Simulation summary

At the PBE+D3 level, zincblende BP (space group F$\bar{4}$3m, no. 216) shows a total energy per atom referenced to the wurtzite (B4) structure of -13.40 meV per atom.